Compound & Symmetry & Functional & Result \\
\hline
La4Te3 & I-43d & r2SCAN+rVV10 & volume of the conventional unit cell (28 atoms) 882.8 Å³; volume per atom 31.53 Å³ \\
triclinic Ag8Mn7HfF48 & P-1, triclinic & r2SCAN+U & volume of the conventional unit cell 830.7 Å³; number of formula units Z 1 \\
TaMnRu2 & P4/mmm & r2SCAN meta-GGA & volume of the conventional unit cell (4 atoms) 59.36 Å³; volume per atom 14.84 Å³ \\
rhombohedral arsenic(III) iodide & R-3, rhombohedral & DFT-LDA & volume of the conventional unit cell (hexagonal axes) 821.2 Å³; number of atoms in the cell 24 \\
hexagonal scandium antimonide & P63/mmc, hexagonal & HSEsol & volume of the conventional unit cell (4 atoms) 100.5 Å³; volume per atom 25.13 Å³ \\
NbMoV8Si6 & I-42m & PET-MAD-S 1.6 (machine-learned potential) & volume of the conventional unit cell (Z = 2) 430.5 Å³ \\
tetragonal LaCu4Si3 & P4/mmm, tetragonal & r2SCAN meta-GGA & volume of the conventional unit cell (Z = 1) 126.3 Å³ \\
K3P & P63/mmc & DFT-LDA & volume of the conventional unit cell (8 atoms) 257.5 Å³ \\
monoclinic Ga2B & C2/m, monoclinic & r2SCAN meta-GGA & volume of the conventional unit cell 2285 Å³; number of formula units Z 48 \\
orthorhombic CsHgScTe3 & Cmcm, orthorhombic & r2SCAN meta-GGA & volume of the conventional unit cell 865.7 Å³; number of atoms in the cell 24; volume per atom 36.07 Å³ \\
monoclinic TaNi5PtTe2 & C2/m, monoclinic & r2SCAN meta-GGA & volume of the conventional unit cell 565.6 Å³; number of formula units Z 4; volume per atom 15.71 Å³ \\
rhombohedral MgAl2Te2S2 & R-3m, rhombohedral & HSE06+D3 & volume of the conventional unit cell (hexagonal axes) 519.1 Å³; number of atoms in the cell 21; volume per atom 24.72 Å³ \\
monoclinic Cu2MnGeSe3Te & Cm, monoclinic & HSEsol & volume of the conventional unit cell 370.9 Å³; number of formula units Z 2 \\
tetragonal Sr4Pt2Cd6AlGa7 & I-42m, tetragonal & r2SCAN meta-GGA & volume of the conventional unit cell (40 atoms) 907.3 Å³ \\
D023 zirconium trialuminide & I4/mmm, tetragonal & DFT (PBE) & volume of the conventional unit cell 279.4 Å³; number of formula units Z 4 \\
monoclinic BaAl4Se7 & Pc, monoclinic & r2SCANh & volume of the conventional unit cell (24 atoms) 640.8 Å³ \\